Ca$_{7}$Au$_{3}$ [P6$_{3}$mc, #186]; DFT (r2SCAN); unscreened plasma frequency: 2.60 eV; Fermi-surface rms average of v$_{F}$: 3.57 ×10⁵ m/s; electrical resistivity times electron MFP: 27.6 ×10⁻¹⁶ Ω m²; ω$_{p}$,min: 2.51 eV; largest intraband plasma frequency: 2.77 eV; resistivity × MFP along the best axis: 24.4 ×10⁻¹⁶ Ω m²
MgHf$_{2}$Au$_{6}$ [C2/m, #12]; DFT (r2SCAN); unscreened plasma frequency: 3.95 eV; Fermi-surface rms average of v$_{F}$: 6.03 ×10⁵ m/s; electrical resistivity times electron MFP: 20.9 ×10⁻¹⁶ Ω m²; ω$_{p}$,min: 3.12 eV; largest intraband plasma frequency: 4.68 eV; resistivity × MFP along the best axis: 15.4 ×10⁻¹⁶ Ω m²
Sr$_{3}$Zn$_{2}$Ge$_{4}$ [C2/m, #12]; DFT (r2SCAN); unscreened plasma frequency: 2.26 eV; Fermi-surface rms average of v$_{F}$: 5.10 ×10⁵ m/s; electrical resistivity times electron MFP: 54.7 ×10⁻¹⁶ Ω m²; ω$_{p}$,min: 1.08 eV; largest intraband plasma frequency: 3.10 eV; resistivity × MFP along the best axis: 32.7 ×10⁻¹⁶ Ω m²
Ca$_{2}$Rh$_{3}$Ga$_{5}$ [Ibam, #72]; DFT (r2SCAN); unscreened plasma frequency: 2.56 eV; Fermi-surface rms average of v$_{F}$: 2.88 ×10⁵ m/s; electrical resistivity times electron MFP: 23.8 ×10⁻¹⁶ Ω m²; ω$_{p}$,min: 2.36 eV; largest intraband plasma frequency: 2.66 eV; resistivity × MFP along the best axis: 22.0 ×10⁻¹⁶ Ω m²
Ca3Ga4Al4 [Immm]; DFT (r2SCAN); unscreened plasma frequency: 3.19 eV; Fermi-surface rms average of v$_{F}$: 5.60 ×10⁵ m/s; electrical resistivity times electron MFP: 29.9 ×10⁻¹⁶ Ω m²; ω$_{p}$,min: 2.35 eV; largest intraband plasma frequency: 4.27 eV; resistivity × MFP along the best axis: 19.0 ×10⁻¹⁶ Ω m²
NbV2Mo2 [R-3m]; DFT (r2SCAN); unscreened plasma frequency: 5.27 eV; Fermi-surface rms average of v$_{F}$: 4.58 ×10⁵ m/s; electrical resistivity times electron MFP: 8.87 ×10⁻¹⁶ Ω m²; ω$_{p}$,min: 5.22 eV; largest intraband plasma frequency: 5.37 eV; resistivity × MFP along the best axis: 8.75 ×10⁻¹⁶ Ω m²
CaMg$_{6}$Ga [Amm2, #38]; DFT (r2SCAN); unscreened plasma frequency: 4.69 eV; Fermi-surface rms average of v$_{F}$: 6.98 ×10⁵ m/s; electrical resistivity times electron MFP: 16.5 ×10⁻¹⁶ Ω m²; ω$_{p}$,min: 4.08 eV; largest intraband plasma frequency: 5.39 eV; resistivity × MFP along the best axis: 13.5 ×10⁻¹⁶ Ω m²
Pd$_{6}$PtBi$_{2}$ [C2/m, #12]; DFT (r2SCAN); unscreened plasma frequency: 3.80 eV; Fermi-surface rms average of v$_{F}$: 4.07 ×10⁵ m/s; electrical resistivity times electron MFP: 15.7 ×10⁻¹⁶ Ω m²; ω$_{p}$,min: 3.32 eV; largest intraband plasma frequency: 4.15 eV; resistivity × MFP along the best axis: 13.9 ×10⁻¹⁶ Ω m²
Hf$_{4}$NSe$_{5}$ [C2/m, #12]; DFT (r2SCAN); unscreened plasma frequency: 2.29 eV; Fermi-surface rms average of v$_{F}$: 3.95 ×10⁵ m/s; electrical resistivity times electron MFP: 40.2 ×10⁻¹⁶ Ω m²; ω$_{p}$,min: 0.96 eV; largest intraband plasma frequency: 3.58 eV; resistivity × MFP along the best axis: 17.0 ×10⁻¹⁶ Ω m²
YAg$_{6}$Al$_{4}$ [P$\bar{6}$m2, #187]; DFT (r2SCAN); unscreened plasma frequency: 5.41 eV; Fermi-surface rms average of v$_{F}$: 7.88 ×10⁵ m/s; electrical resistivity times electron MFP: 14.3 ×10⁻¹⁶ Ω m²; ω$_{p}$,min: 5.09 eV; largest intraband plasma frequency: 6.00 eV; resistivity × MFP along the best axis: 11.0 ×10⁻¹⁶ Ω m²
La5Au [P4/mmm]; DFT (r2SCAN); unscreened plasma frequency: 2.79 eV; Fermi-surface rms average of v$_{F}$: 2.98 ×10⁵ m/s; electrical resistivity times electron MFP: 20.6 ×10⁻¹⁶ Ω m²; ω$_{p}$,min: 1.79 eV; largest intraband plasma frequency: 3.17 eV; resistivity × MFP along the best axis: 16.2 ×10⁻¹⁶ Ω m²
Y$_{3}$Pt$_{4}$Al$_{7}$ [C2/m, #12]; DFT (r2SCAN); unscreened plasma frequency: 3.65 eV; Fermi-surface rms average of v$_{F}$: 4.68 ×10⁵ m/s; electrical resistivity times electron MFP: 18.4 ×10⁻¹⁶ Ω m²; ω$_{p}$,min: 2.34 eV; largest intraband plasma frequency: 4.92 eV; resistivity × MFP along the best axis: 10.5 ×10⁻¹⁶ Ω m²